HSE06 predicts that BiHgIO2 (Pnma, no. 62) has a computed least direct gap of 2.40 eV.

In experiments on TiO2 (anatase, I41/amd), the smallest direct gap is 3.5 eV. HSE06 gives TiO2 (I4/mmm) a computed least direct gap of 3.87 eV.

HSEsol gives H3La2N (P4_2/mcm, no. 132) a computed least direct gap of 1.95 eV, a density of 5.07 g/cm³ and an energy above competing phases of 31 meV/atom.

r2SCAN+D4 gives As4OS5 (Cm) a computed least direct gap of 2.28 eV.

HSE06 predicts that Br3CsGe (Amm2, no. 38) has a computed least direct gap of 1.51 eV.

HSE06 predicts that BiSbTe3 (R3m, no. 160) has a computed least direct gap of 0.64 eV.

HSE06 gives Cl6Cs2HgPd (I4/mmm, no. 139) a computed least direct gap of 2.40 eV.

r2SCAN predicts that TaMoO2(PO4)2 (P4/n) has a computed least direct gap of 1.33 eV.

HSE06 gives Sm4N2S3 (C2/m) (remark: 4f levels left out) a computed least direct gap of 2.12 eV.

HSE06 predicts that Al2Te5 (C2/m, no. 12) has a computed least direct gap of 1.75 eV.

HSE06 predicts that CuLaS2 (P2_1/c, no. 14) has a computed least direct gap of 2.18 eV.

r2SCAN+U predicts that F6MgMnNi (P4_2nm, no. 102) has a computed least direct gap of 3.76 eV.

Experiment gives O4PSb (P21/m) a density of 4.45 g/cm³ (X-ray density). HSE06 predicts that O4PSb (Cm, no. 8) has a computed least direct gap of 5.43 eV, a density of 4.07 g/cm³ and an energy above competing phases of 11 meV/atom.

HSE06 gives Ag2LiO4V (I-4, no. 82) a computed least direct gap of 3.19 eV.

HSEsol gives Ba3SiTeS4 (Pnma) a computed least direct gap of 3.49 eV, a density of 4.38 g/cm³ and an energy above competing phases of 34 meV/atom.

HSE06 predicts that danburite (B2CaO8Si2) has a computed least direct gap of 7.68 eV.

r2SCAN gives ZnGa2SiN4 (I-42m) a computed least direct gap of 3.00 eV.

HSE06 predicts that BaGeO3 (P212121) has a computed least direct gap of 5.55 eV.

r2SCAN predicts that NdScTe3 (C2/c, no. 15) (remark: 4f levels left out) has a computed least direct gap of 1.06 eV.

HSE06 predicts that FeGeO3 (P-1, no. 2) has a computed least direct gap of 2.71 eV.

In experiments on GeMg2Se4 (orthorhombic, Pnma), the band gap is 2.02 eV (single crystal). HSE06 predicts that GeMg2Se4 (I-42m, no. 121) has a computed least direct gap of 3.21 eV.

HSE06 gives ITeY (Pmmn, no. 59) a computed least direct gap of 2.04 eV.

r2SCANh predicts that Ba3O12V4 (Cmm2, no. 35) has a computed least direct gap of 1.70 eV and a density of 5.33 g/cm³.

When Bi2Te3 (R-3m) is measured, the smallest direct gap is 0.18 eV. rev-vdW-DF2 gives Bi2Te3 (R3m, no. 160) a computed least direct gap of 0.22 eV.